First-principles data

Cs3SrSn2Cl9 in No. 164 by r²SCAN+rVV10 shifted to the HSE06 gap -> threshold energy for direct absorption of 1 per micrometer 3.15 eV, calculated absorption onset relative to the band gap 0.09 eV, threshold energy for direct absorption of 10 per micrometer 3.45 eV, optical absorption coefficient for vertical transitions at a wavelength of 589 nm 0.00 per μm, ideal solar conversion efficiency of a 0.5 micron thick PV cell without phonon-assisted absorption 3.2 %
monoclinic Ni3(AsO4)2 by r²SCAN+U shifted to the HSE06 gap -> threshold energy for direct absorption of 1 per micrometer 4.95 eV, calculated absorption onset relative to the band gap 0.63 eV, threshold energy for direct absorption of 10 per micrometer 5.31 eV, optical absorption coefficient for vertical transitions at a wavelength of 589 nm 0.00 per μm, ideal solar conversion efficiency of a 0.5 micron thick PV cell without phonon-assisted absorption 0.0 %
β-Li3BN2 by r²SCAN shifted to the HSE06 gap -> threshold energy for direct absorption of 1 per micrometer 5.10 eV, calculated absorption onset relative to the band gap 0.39 eV, threshold energy for direct absorption of 10 per micrometer 5.46 eV, optical absorption coefficient for vertical transitions at a wavelength of 589 nm 0.00 per μm, ideal solar conversion efficiency of a 0.5 micron thick PV cell without phonon-assisted absorption 0.0 %
Na2Mn3Br8 in No. 166 by r²SCAN+U+rVV10 shifted to the HSE06 gap -> threshold energy for direct absorption of 1 per micrometer 5.00 eV, calculated absorption onset relative to the band gap 0.59 eV, threshold energy for direct absorption of 10 per micrometer 5.59 eV, optical absorption coefficient for vertical transitions at a wavelength of 589 nm 0.00 per μm, ideal solar conversion efficiency of a 0.5 micron thick PV cell without phonon-assisted absorption 0.0 %
C3H12Li2N6O7S in No. 15 by r²SCAN+rVV10 shifted to the HSE06 gap -> threshold energy for direct absorption of 1 per micrometer 7.31 eV, calculated absorption onset relative to the band gap 0.21 eV, threshold energy for direct absorption of 10 per micrometer 7.50 eV, optical absorption coefficient for vertical transitions at a wavelength of 589 nm 0.00 per μm, ideal solar conversion efficiency of a 0.5 micron thick PV cell without phonon-assisted absorption 0.0 %
orthorhombic-I ZrO2 in No. 61 by r²SCAN shifted to the HSE06 gap -> threshold energy for direct absorption of 1 per micrometer 5.62 eV, calculated absorption onset relative to the band gap 0.24 eV, threshold energy for direct absorption of 10 per micrometer 6.14 eV, optical absorption coefficient for vertical transitions at a wavelength of 589 nm 0.00 per μm, ideal solar conversion efficiency of a 0.5 micron thick PV cell without phonon-assisted absorption 0.0 %
C12H24CoN18O10 in No. 2 by r²SCAN+rVV10 shifted to the HSE06 gap -> threshold energy for direct absorption of 1 per micrometer 3.82 eV, calculated absorption onset relative to the band gap 0.15 eV, threshold energy for direct absorption of 10 per micrometer 5.37 eV, optical absorption coefficient for vertical transitions at a wavelength of 589 nm 0.00 per μm, ideal solar conversion efficiency of a 0.5 micron thick PV cell without phonon-assisted absorption 0.3 %
Rb2LiCaCl5 in No. 36 by r²SCAN+rVV10 shifted to the HSE06 gap -> threshold energy for direct absorption of 1 per micrometer 6.80 eV, calculated absorption onset relative to the band gap 0.24 eV, threshold energy for direct absorption of 10 per micrometer 7.57 eV, optical absorption coefficient for vertical transitions at a wavelength of 589 nm 0.00 per μm, ideal solar conversion efficiency of a 0.5 micron thick PV cell without phonon-assisted absorption 0.0 %
Na3BiSiO4(CO3) in P21/m by r²SCAN shifted to the HSE06 gap -> threshold energy for direct absorption of 1 per micrometer 4.69 eV, calculated absorption onset relative to the band gap 0.20 eV, threshold energy for direct absorption of 10 per micrometer 5.08 eV, optical absorption coefficient for vertical transitions at a wavelength of 589 nm 0.00 per μm, ideal solar conversion efficiency of a 0.5 micron thick PV cell without phonon-assisted absorption 0.0 %
CsTlGeO4 in No. 11 by r²SCAN shifted to the HSE06 gap -> threshold energy for direct absorption of 1 per micrometer 2.87 eV, calculated absorption onset relative to the band gap 0.09 eV, threshold energy for direct absorption of 10 per micrometer 3.95 eV, optical absorption coefficient for vertical transitions at a wavelength of 589 nm 0.00 per μm, ideal solar conversion efficiency of a 0.5 micron thick PV cell without phonon-assisted absorption 5.8 %
AlPO4 in No. 4 by r²SCAN shifted to the HSE06 gap -> threshold energy for direct absorption of 1 per micrometer 9.07 eV, calculated absorption onset relative to the band gap 1.63 eV, threshold energy for direct absorption of 10 per micrometer 9.57 eV, optical absorption coefficient for vertical transitions at a wavelength of 589 nm 0.00 per μm, ideal solar conversion efficiency of a 0.5 micron thick PV cell without phonon-assisted absorption 0.0 %
C14H17ClO3S in No. 4 by r²SCAN+rVV10 shifted to the HSE06 gap -> threshold energy for direct absorption of 1 per micrometer 4.96 eV, calculated absorption onset relative to the band gap 0.07 eV, threshold energy for direct absorption of 10 per micrometer 5.66 eV, optical absorption coefficient for vertical transitions at a wavelength of 589 nm 0.00 per μm, ideal solar conversion efficiency of a 0.5 micron thick PV cell without phonon-assisted absorption 0.0 %
(NH4)2Mn3(P2O7)2·2H2O in No. 14 by r²SCAN+U+rVV10 shifted to the HSE06 gap -> threshold energy for direct absorption of 1 per micrometer 6.31 eV, calculated absorption onset relative to the band gap 1.19 eV, threshold energy for direct absorption of 10 per micrometer 8.24 eV, optical absorption coefficient for vertical transitions at a wavelength of 589 nm 0.00 per μm, ideal solar conversion efficiency of a 0.5 micron thick PV cell without phonon-assisted absorption 0.0 %
Na2HAsO4 in No. 4 by r²SCAN shifted to the HSE06 gap -> threshold energy for direct absorption of 1 per micrometer 6.05 eV, calculated absorption onset relative to the band gap 0.39 eV, threshold energy for direct absorption of 10 per micrometer 6.68 eV, optical absorption coefficient for vertical transitions at a wavelength of 589 nm 0.00 per μm, ideal solar conversion efficiency of a 0.5 micron thick PV cell without phonon-assisted absorption 0.0 %
C16H12F2N2O in No. 2 by r²SCAN+rVV10 shifted to the HSE06 gap -> threshold energy for direct absorption of 1 per micrometer 2.96 eV, calculated absorption onset relative to the band gap 0.07 eV, threshold energy for direct absorption of 10 per micrometer 3.98 eV, optical absorption coefficient for vertical transitions at a wavelength of 589 nm 0.00 per μm, ideal solar conversion efficiency of a 0.5 micron thick PV cell without phonon-assisted absorption 4.1 %
Rb3GaO3 in No. 12 by r²SCAN shifted to the HSE06 gap -> threshold energy for direct absorption of 1 per micrometer 4.38 eV, calculated absorption onset relative to the band gap 0.29 eV, threshold energy for direct absorption of 10 per micrometer 5.15 eV, optical absorption coefficient for vertical transitions at a wavelength of 589 nm 0.00 per μm, ideal solar conversion efficiency of a 0.5 micron thick PV cell without phonon-assisted absorption 0.0 %